Simulation summary

r2SCAN predicts that ReCo2Ni2 (space group C2/m) has a total spin moment per formula unit of 0.00 μB.
r2SCAN gives RuOsSi2 (space group Fm-3m) a total spin moment of 0.00 μB per formula unit.
r2SCAN gives Sr2CrTaO6 (space group I4/m) a magnetic moment per formula unit of 0.00 μB.
r2SCAN gives HfBe2 (space group P6/mmm) a magnetic moment per formula unit of 0.00 μB.
r2SCAN+rVV10 predicts that Ce3Ni3Sb4 (space group I-43d) has a magnetic moment of 0.00 μB per formula unit.
BEEF-vdW gives half-Heusler MnPtSn (space group F-43m) a magnetic moment per formula unit of 3.88 μB.
r2SCAN+rVV10 predicts that cubic perovskite BaRuO3 (space group Pm-3m) has a magnetic moment of 2.31 μB per formula unit.
r2SCAN+U gives Mg30ZnFeO32 (space group P4/mmm) (remark: the magnetic order is undecided) a total magnetic moment per formula unit of 4.00 μ_B.
r2SCAN gives Sc2Si4O11 (space group P-1) a total magnetization of 0.00 μB per formula unit.
SCAN predicts that IrMn (space group P4/mmm) has a net magnetic moment of 0.00 μB/formula unit.
r2SCAN+U predicts that Cs2U2O5F2 (space group C2/m) has a total spin moment per formula unit of 0.00 μB.
r2SCAN gives RbFeTi2O6 (space group Cmcm) a total spin moment of 0.00 μB/formula unit.
r2SCAN predicts that Nb3GeC (space group Cmcm) has a magnetic moment of 0.00 μB per formula unit.
PBEsol gives Ca2Y6Th2Sc2C15 (space group P2/m) a total spin moment of 0.00 μB/formula unit.
r2SCAN gives ZrN2 (space group I4/mcm) a magnetic moment per formula unit of 0.00 μB.
PBEsol predicts that Ta5Fe4Cu (space group P4/mmm) (remark: another spin order may be lower) has a total magnetic moment of 3.45 μB/formula unit.
r2SCAN+rVV10 gives AuBr2Cl (space group C2/m) a magnetic moment of 0.00 μB/formula unit.
r2SCAN gives ScZr3N4 (space group Pm-3m) a total magnetization of 0.00 μB per formula unit.
PBEsol gives Sr2RuFeO6 (space group Fm-3m) (remark: other calculations of this phase find no net moment) a total spin moment of 5.96 μB per formula unit.
r2SCAN predicts that Zr6Co23 (space group Fm-3m) has a total magnetization of 33.25 μB per formula unit.
r2SCAN predicts that Zr4CuC2N (space group R-3m) has a net magnetic moment of 0.00 μB/formula unit.
WC predicts that AgCo2Ni (space group P4mm) (remark: another spin order may be lower) has a net moment per formula unit of 3.88 μB.
r2SCAN+rVV10 predicts that Mg2RuH6 (space group Fm-3m) has a magnetic moment of 0.00 μB/formula unit.
PBE+U gives Mg16EuAl12 (space group I-43m) (remark: another spin order may be lower) a total spin moment per formula unit of 7.13 μB.